[r2SCAN+U] CuMn2O4 [I41/amd]: volume of the conventional unit cell (28 atoms) = 295.7 Å³
[rev-vdW-DF2] CeOs4P12 [#204]: unit cell volume = 532.4 Å³, number of formula units Z = 2
[r2SCAN] As2RbSbZn4 [#129]: unit cell volume = 384.5 Å³, number of formula units Z = 2, volume per atom = 24.03 Å³
[LDA] AgAsO4Zn [#82]: unit cell volume = 193.6 Å³, number of atoms in the cell = 14
[MACE-MPA-0 (machine-learned potential)] CHfZr2 [#65]: cell volume = 147.3 Å³, number of formula units Z = 2, volume per atom = 18.41 Å³
[r2SCAN] CaGeLiPd [#62]: cell volume (16 atoms) = 340.8 Å³
[r2SCAN] TlAg3O3 [P63/m]: volume of the unit cell = 215.6 Å³, number of atoms in the cell = 14
[r2SCAN+D3(BJ)] C3H5AuFAs [#11]: unit cell volume (Z = 2) = 210.0 Å³